First-principles data

- Bi2Te3/WS2 van der Waals heterostructure: r2SCAN+rVV10 binding energy 15.3 meV/Å², spacing 3.50 Å, interface dipole -0.0234 eV
- NiPrGe2 (Cmcm, No. 63): r²SCAN (remark: metallic, and in good metals electrons carry most of the heat) electronic thermal conductivity by Wiedemann Franz at 300 K 31 W/(m K), bulk over shear modulus 1.89, longitudinal sound speed 4.84 km/s, transverse sound speed 2.70 km/s, mean sound speed 3.00 km/s, Debye temperature 336 K, minimum lattice thermal conductivity 0.80 W/(m K)
- VZnLa2O6 (P2_1/c, No. 14): r2SCAN+U vibrational free energy (50 K) 56 meV/atom, vibrational free energy (100 K) 54 meV/atom, vibrational free energy (200 K) 43 meV/atom, vibrational free energy (298 K) 24 meV/atom, vibrational free energy (600 K) -73 meV/atom, vibrational free energy (1000 K) -258 meV/atom
- NiAs-type SnPt (P6_3/mmc, No. 194): r²SCAN bulk modulus 146 GPa
- ErRbO2 (R-3m, No. 166): r²SCAN hole mass (in the ab plane) 1.7 m_e, hole mass (along c) 3.4 m_e
- ordered In0.75Al0.25Sb (C2/m, No. 12), C2/m order with 46% unlike pairs: GGA-PBEsol density of states within about 0.4 eV of the Fermi level 0.558 states/eV per atom, energy relative to the C2/m order with 42% unlike pairs 8.682 meV/atom
- Sn2Pd3Ba3 (Pnma, No. 62), recoil-free γ-ray resonance absorption by tin-119: r²SCAN isomer shift against CaSnO3 or SnO2 (Sn) 1.84 mm/s, quadrupole splitting (Sn) 0.73 mm/s, field gradient Vzz (Sn) -8.16 ×10²¹ V/m², field gradient's asymmetry (Sn) 0.69
- Fm-3m TiC(100) on R3m MoS2(0001): r2SCAN+rVV10 (remark: this method failed a lab check: work of separation) work of separation 0.517 J/m²
- ZnTeO4 (P2/c, No. 13): derived from AMSET without the carriers' screening of phonons (r2SCAN's bands fitted to HSE06's, with spin-orbit coupling), and from the phonons' Boltzmann equation (r2SCAN) peak figure of merit with electrons at 900 K for the lattice scaled from 300 K 0.102
- PdPtCu (I4mm): r²SCAN nearest neighbours (Pd–Cu) 2.63 Å, nearest neighbours (Pt–Cu) 2.63 Å
- InAlSe3 (P61): r2SCAN+rVV10 volume 26.6 Å³/atom
- W4HfN5 (R-3m, No. 166): r²SCAN computed band gap 0.00 eV